{"formula": "RbBeF3", "sg": "P212121", "xc": "PBEsol", "E_form [eV per atom]": -3.14}
{"formula": "FLaO3Te", "sg": "P-1", "case": "uniaxial [100] strain of -0.5%", "xc": "r²SCAN", "mean atomic volume [Å^3/atom]": 19.4}
{"formula": "GeInLa2", "sg": "Amm2", "xc": "PBEsol", "E_form [eV per atom]": -0.67}
{"formula": "CaLa2Ni", "sg": "Cmcm", "xc": "r²SCAN", "Drude plasma frequency [eV]": 2.71, "rms Fermi velocity ⟨v_F²⟩^(1/2) [×10⁵ m/s]": 3.33, "product of resistivity and mean free path [×10⁻¹⁶ Ω m²]": 23.4, "min. plasma freq. [eV]": 2.09, "maximum plasma frequency [eV]": 3.35, "resistivity scaling figure of merit ρλ for the best axis [×10⁻¹⁶ Ω m²]": 15.7}
{"formula": "InLuMg2Y2", "sg": "P-3m1", "case": "-1.5% isotropic strain within the (0001) plane", "xc": "PBEsol", "lowest ω_opt(Γ) (< 0 if imaginary) [cm-1]": 78.10}
{"formula": "CMnMoSi2Y2", "sg": "Cm", "xc": "r²SCAN", "magnetic moment [μB/atom]": 0.00}
{"formula": "AlRu2Sc", "sg": "Fm-3m", "xc": "r²SCAN", "mean atomic volume [Å^3/atom]": 14.7}
{"formula": "melt-quenched amorphous Hf26.5Sr10.3O63.2", "xc": "r²SCAN+rVV10", "remark": "a learned potential made the glass", "electronic dielectric constant": 3.89, "ε(0)": 17.0}
{"formula": "MnTa3", "sg": "P4/mmm", "xc": "PBEsol", "remark": "without LO-TO splitting", "highest Γ-point phonon frequency [cm-1]": 262}
{"formula": "FeRhTi2", "sg": "P4/mmm", "xc": "r²SCAN", "11 component of the elastic stiffness tensor in Voigt notation [GPa]": 295, "12 component of the elastic stiffness tensor in Voigt notation [GPa]": 109, "13 component of the elastic stiffness tensor in Voigt notation [GPa]": 120, "33 component of the elastic stiffness tensor in Voigt notation [GPa]": 278, "44 component of the elastic stiffness tensor in Voigt notation [GPa]": 72.8, "66 component of the elastic stiffness tensor in Voigt notation [GPa]": 69.3}
{"formula": "Ba2LaTaO6", "sg": "R-3", "case": "+1.2% biaxial strain in the (10-10) plane", "xc": "HSE06", "lowest ω_opt(Γ) (< 0 if imaginary) [cm-1]": 61.50}
{"formula": "O3RhSr2", "sg": "Immm", "xc": "r²SCAN", "magnetic moment [μB/atom]": 0.00}